{"formula": "Cu2AgGa2", "sg": "Cmmm, No. 65", "xc": "r2SCAN", "avg. Bader vol. (Cu) [Å³]": 12.6, "avg. Bader vol. (Ag) [Å³]": 19.1, "avg. Bader vol. (Ga) [Å³]": 15.8}
{"formula": "Cr2Co3Zn", "sg": "P4/mmm, No. 123", "xc": "r2SCAN", "avg. Bader vol. (Cr) [Å³]": 9.9, "avg. Bader vol. (Co) [Å³]": 12.2, "avg. Bader vol. (Zn) [Å³]": 11.8}
{"formula": "Ca2Ag5Ga3", "sg": "Cmc2_1, No. 36", "xc": "r2SCAN", "avg. Bader vol. (Ca) [Å³]": 13.9, "avg. Bader vol. (Ag) [Å³]": 22.6, "avg. Bader vol. (Ga) [Å³]": 19.6}
{"formula": "Fr3LuF6", "sg": "I4/m, No. 87", "xc": "r2SCAN", "avg. Bader vol. (Fr) [Å³]": 41.2, "avg. Bader vol. (Lu) [Å³]": 11.8, "avg. Bader vol. (F) [Å³]": 18.0}
{"formula": "TiMn4Pd15", "sg": "P4/mmm, No. 123", "xc": "r2SCAN", "avg. Bader vol. (Ti) [Å³]": 9.5, "avg. Bader vol. (Mn) [Å³]": 10.9, "avg. Bader vol. (Pd) [Å³]": 16.2}
{"formula": "Rb2NaNbS4", "sg": "P-1, No. 2", "xc": "r²SCAN+rVV10", "avg. Bader vol. (Rb) [Å³]": 29.3, "avg. Bader vol. (Na) [Å³]": 9.6, "avg. Bader vol. (Nb) [Å³]": 14.4, "avg. Bader vol. (S) [Å³]": 38.1}
{"formula": "RbYSnS3", "sg": "Pnma", "xc": "r²SCAN+rVV10", "avg. Bader vol. (Rb) [Å³]": 29.2, "avg. Bader vol. (Y) [Å³]": 14.5, "avg. Bader vol. (Sn) [Å³]": 24.3, "avg. Bader vol. (S) [Å³]": 35.3}
{"formula": "RuRh2IrGa4", "sg": "R-3m", "xc": "r2SCAN", "avg. Bader vol. (Ru) [Å³]": 16.3, "avg. Bader vol. (Rh) [Å³]": 15.9, "avg. Bader vol. (Ir) [Å³]": 18.5, "avg. Bader vol. (Ga) [Å³]": 10.4}
{"formula": "RbNi2S3", "sg": "R-3m, No. 166", "xc": "r2SCAN", "avg. Bader vol. (Rb) [Å³]": 27.9, "avg. Bader vol. (Ni) [Å³]": 11.9, "avg. Bader vol. (S) [Å³]": 25.2}
{"formula": "Ca4AuGe3", "sg": "Pmm2", "xc": "r2SCAN", "avg. Bader vol. (Ca) [Å³]": 15.2, "avg. Bader vol. (Au) [Å³]": 37.6, "avg. Bader vol. (Ge) [Å³]": 34.1}
{"formula": "HfPd9Ag2", "sg": "P4/mmm, No. 123", "xc": "r2SCAN", "avg. Bader vol. (Hf) [Å³]": 12.1, "avg. Bader vol. (Pd) [Å³]": 16.1, "avg. Bader vol. (Ag) [Å³]": 15.1}
{"formula": "La2IrPt", "sg": "P-3m1, No. 164", "xc": "r2SCAN", "avg. Bader vol. (La) [Å³]": 22.7, "avg. Bader vol. (Ir) [Å³]": 28.8, "avg. Bader vol. (Pt) [Å³]": 29.4}